Calculated properties

At the DFT-PBEsol level, Fe5CoNi4 (P2/m) shows a volume of the conventional unit cell of 107.4 Å³ and a number of formula units Z of 1.
At the DFT (r2SCAN) level, Sr2AgZn4Ga3 (P-4m2) shows a volume of the conventional unit cell of 205.3 Å³ and a number of formula units Z of 1.